Ba3ScAs3 (P21/c) / r2SCAN+rVV10 / field gradient Vzz (Sc): 2.44 ×10²¹ V/m² / field gradient's asymmetry (Sc): 0.22 / quadrupole coupling size (Sc): 13.0 MHz / highest NQR line (Sc): 2.77 MHz
BaV3(BO3)4 (P1) / r2SCAN+U / field gradient Vzz (Ba): -8.64 ×10²¹ V/m² / field gradient's asymmetry (Ba): 0.55 / quadrupole coupling size (Ba): 49.3 MHz / highest NQR line (Ba): 25.9 MHz
Ga₄Ni₂Zr (Pnma, no. 62) / r2SCAN / field gradient Vzz (Zr): 3.44 ×10²¹ V/m² / field gradient's asymmetry (Zr): 0.51 / quadrupole coupling size (Zr): 14.6 MHz / highest NQR line (Zr): 4.19 MHz
NbCrI₆ (Cm, no. 8) / r2SCAN+U+rVV10 / field gradient Vzz (Cr): -3.72 ×10²¹ V/m² / field gradient's asymmetry (Cr): 0.07 / quadrupole coupling size (Cr): 13.5 MHz / highest NQR line (Cr): 6.76 MHz / field gradient Vzz (Nb): -10.2 ×10²¹ V/m² / field gradient's asymmetry (Nb): 0.30
K₂RbCs₃H₆ (C2/m, no. 12) / r2SCAN+rVV10 / field gradient Vzz (Rb): 2.85 ×10²¹ V/m² / field gradient's asymmetry (Rb): 0.43 / quadrupole coupling size (Rb): 9.21 MHz / highest NQR line (Rb): 4.75 MHz / field gradient Vzz (K): 0.92 ×10²¹ V/m² / field gradient's asymmetry (K): 0.10
ordered RhSb₀.₂₅As₀.₇₅ (Pm, no. 6) / r2SCAN / field gradient Vzz (Sb): -13.9 ×10²¹ V/m² / field gradient's asymmetry (Sb): 0.67 / quadrupole coupling size (Sb): 182 MHz / highest NQR line (Sb): 50.9 MHz
Cu₂Pd₂Fe (C2/m, no. 12) / r2SCAN / field gradient Vzz (Fe): 2.61 ×10²¹ V/m² / field gradient's asymmetry (Fe): 0.38 / field gradient Vzz (Pd): -3.42 ×10²¹ V/m² / field gradient's asymmetry (Pd): 0.36 / quadrupole coupling size (Pd): 54.5 MHz / highest NQR line (Pd): 16.0 MHz
CdLiSBr (P3m1, no. 156) / r2SCAN+rVV10 / field gradient Vzz (Li): -0.096 ×10²¹ V/m² / field gradient's asymmetry (Li): 0.00 / quadrupole coupling size (Li): 0.093 MHz / highest NQR line (Li): 0.047 MHz / field gradient Vzz (Cd): 12.8 ×10²¹ V/m² / field gradient's asymmetry (Cd): 0.00
PdMgYb₄ (F-43m, no. 216) / r2SCAN / field gradient Vzz (Mg): -0.08 ×10²¹ V/m² / field gradient's asymmetry (Mg): 0.00 / quadrupole coupling size (Mg): 0.372 MHz / highest NQR line (Mg): 0.112 MHz / field gradient Vzz (Pd): 6.60 ×10²¹ V/m² / field gradient's asymmetry (Pd): 0.00
Ni₃ScSi₂ (P6/mmm, no. 191) / r2SCAN / field gradient Vzz (Sc): 0.83 ×10²¹ V/m² / field gradient's asymmetry (Sc): 0.00 / quadrupole coupling size (Sc): 4.43 MHz / highest NQR line (Sc): 0.950 MHz / field gradient Vzz (Ni): -1.00 ×10²¹ V/m² / field gradient's asymmetry (Ni): 0.78
RhNb₃C (Cmcm, no. 63) / r2SCAN / field gradient Vzz (Rh): -9.94 ×10²¹ V/m² / field gradient's asymmetry (Rh): 0.96 / field gradient Vzz (C): 0.35 ×10²¹ V/m² / field gradient's asymmetry (C): 0.02
Sc₈CS₃ (R-3m, no. 166) / r2SCAN / field gradient Vzz (C): 0.17 ×10²¹ V/m² / field gradient's asymmetry (C): 0.00 / field gradient Vzz (S): 1.72 ×10²¹ V/m² / field gradient's asymmetry (S): 0.86 / quadrupole coupling size (S): 2.88 MHz / highest NQR line (S): 1.61 MHz